DFT results

monoclinic NaSbS2 (space group C2/c), Sb on Na's site by HSE06 (remark: further charges may be stable) => ε(+2/+1) − Ev 1.48 eV, Ec − ε(+2/+1) 0.10 eV, ε(+1/0) − Ev 1.55 eV, Ec − ε(+1/0) 0.02 eV
V-Mo-Fe compound V₂MoFe (space group Fm-3m), (111) face, V termination above Mo by r²SCAN => electron work function 3.79 eV
C₁₈H₁₄F₄I₂N₄ (space group C2/m) by r2SCAN+rVV10 => magnitude of the I quadrupole coupling constant 2228 MHz, highest ν_NQR(I) 666 MHz, electric field gradient (EFG) Vzz at fluorine nuclei 28.4 ×10²¹ V/m², F quadrupolar asymmetry parameter ηQ 0.15
tetragonal BiOCl (space group P4/nmm), N at the O position by r2SCAN+rVV10 with HSE06 band edges => photoluminescence linewidth at 300 K for recombination of a conduction-band electron with the defect in charge state 0 0.47 eV
In on Ge(111) by r2SCAN with HSE06 band edges => n-type SBH 0.715 eV, p-type SBH -0.0625 eV [expt.: In on Ge: Schottky barrier for electrons 0.64 eV (300 K)]
sodium neptunium vanadium selenide (Na₃NpV₂Se₆) (space group C2/m) by r²SCAN => magnetic moment per atom 0.67 μB/atom
Hf-Cr-Al compound HfCrAl₄ (space group Pmma) by r²SCAN => elastic shear modulus 55.5 GPa, Young's modulus E 141 GPa, negative ratio of transverse to axial strain 0.27, volumetric mass density 5.65 g/cm³, modulus of hydrostatic compression 103 GPa, A^U 0.28
ordered Al₀.₅Ga₀.₅P₀.₅As₀.₂₅Sb₀.₂₅ (space group Pmm2) by r²SCAN => minimum optical phonon frequency ω_min at the Γ point (imaginary modes negative) 74.40 cm^-1
hafnium titanium tin sulfide (Hf₂Ti₂SnS₁₀) (space group C2/m) by rev-vdW-DF2 => average volume per atom 21.1 A^3/atom
potassium barium antimonide (K₂Ba₃Sb₃) (space group P6₃/mcm) by r2SCAN+rVV10 => average volume per atom 41.7 A^3/atom
AgInSn2 (space group R3m) by r²SCAN => product of resistivity and electron mean free path along the least favourable axis 12.2 ×10⁻¹⁶ Ω m²
substitutional C on the Ge site at the TiGe₂(010)/Ge(001) interface, 1.24×10¹⁴ cm⁻² by r²SCAN (remark: another sort of site lies lower; the Fermi level reaches a band edge; an idealized interface; this method failed its lab check) => electron Schottky barrier height 0.29 eV, p-type Schottky barrier height 0.06 eV
Cu₂ZnGeTe₄ (space group I-42m), holes by HSE06+SOC => S (600 K, doping 1e+18 cm⁻³) -10 μV K⁻¹, S (600 K, doping 1e+19 cm⁻³) 240 μV K⁻¹, S (600 K, doping 1e+20 cm⁻³) 146 μV K⁻¹, S (600 K, doping 1e+21 cm⁻³) 54 μV K⁻¹
Mg-Sn compound MgSn (space group Pmmn) by r²SCAN => ε2^inter(0.5 eV) 56, ε2^inter(0.75 eV) 64, ε2^inter(1 eV) 43, ε2^inter(1.25 eV) 41, ε2^inter(1.5 eV) 36, ε2^inter(2 eV) 44
C₂H₄Cl₂ (space group Pnma) by r2SCAN+rVV10 => effective electron mass in the b direction 1.4 mₑ, electron m* (∥ a) 3.2 mₑ, electron mass parallel to the c-axis 9.7 mₑ
K6AuBr5 (space group C2/m) by r2SCAN+rVV10 => conduction-band density-of-states effective mass 3.0 mₑ, effective density of states at the conduction band edge at 300 K 1.3e+20 per cm³, energy separation between the two lowest conduction bands 0.21 eV, hole effective mass 13 mₑ, m*_DOS,h 17 mₑ, effective valence band density of states (300 K) 1.7e+21 per cm³
magnesium aluminum selenide (MgAl₂Se₄) (space group R-3m), CB electrons by HSE06+SOC => max. power factor/τ (T = 300 K) 22 ×10¹⁰ W/(m K² s), max. power factor/τ (T = 600 K) 64 ×10¹⁰ W/(m K² s), max. power factor/τ (T = 900 K) 110 ×10¹⁰ W/(m K² s)
cesium gallium titanium chloride (Cs₂GaTiCl₆) (space group Immm) by HSE06 => theoretical min. direct gap 2.78 eV
YNi2AsN (space group Cmcm) by r²SCAN => position of the reflectivity dip 460 nm, R at the reflectance dip 36 %
Al₂SeS₂ (space group I4₁md) by r²SCAN => magnetic moment per atom 0.00 μB/atom
tetradymite-type Bi2Te2Se (space group R-3m), As substituting for Bi, 1 in 14 by HSE06+D3(BJ) => theoretical largest gap near EF 0.528 eV, theoretical HOMO-LUMO gap 0.528 eV [expt.: undoped Bi2Te2Se (R-3m): band gap 0.3 eV]
Bi₂Cu₂O₂SeS (space group P4mm) by HSE06+SOC => ratio of electrical conductivity to relaxation time at 600 K without doping 0.0026 ×10¹⁸ per Ω m s, ratio of electrical conductivity to relaxation time at 900 K without doping 0.072 ×10¹⁸ per Ω m s
Pd-In compound PdIn (space group Pm-3m), biaxially strained by +1% in the (111) plane by r²SCAN => minimum optical phonon frequency ω_min at the Γ point (imaginary modes negative) 129.5 cm^-1
Cs2LiRuCl6 (space group P-3m1) by r2SCAN+rVV10 => me* in the ab plane 8.0 mₑ